B1 SrO by TPSS → cell volume V (Z = 4) 139.1 Å³
TaSnSe4 (P-3m1) by r2SCAN+D3(BJ) → conventional cell volume (6 atoms) 144.8 Å³
Ge1 Hf1 O8 Ti2 (No. 44) by PET-OMat-S+D3(BJ) (machine-learned potential) → cell volume (Z = 2) 259.4 Å³, volume per atom 10.81 Å³
Ga1 Ge1 Ni3 Si4 (No. 156) by revTPSS → conventional cell volume (Z = 1) 121.2 Å³